First-principles data

Rb2Na2ZrTe4 (C222); r²SCAN+rVV10; unsigned quadrupole coupling constant (QCC) of Zr 9.34 MHz; highest nuclear quadrupole resonance frequency of zirconium 2.79 MHz; principal EFG component V$_{zz}$ at the Te site -3.48 ×10²¹ V/m²; EFG asymmetry (Te) 0.87
NbIBr$_3$Cl (P$\bar{1}$); r²SCAN+rVV10; unsigned quadrupole coupling constant (QCC) of I 388 MHz; highest nuclear quadrupole resonance frequency of iodine 106 MHz; principal EFG component V$_{zz}$ at the Cl site 7.11 ×10²¹ V/m²; EFG asymmetry (Cl) 0.07; unsigned quadrupole coupling constant (QCC) of Cl 14.1 MHz; highest nuclear quadrupole resonance frequency of chlorine 7.03 MHz